DFT results

Ca3GaSn12 [P4/mmm] was studied in r²SCAN, where its volume of the conventional unit cell equals 421.6 Å³ and its number of formula units Z equals 1.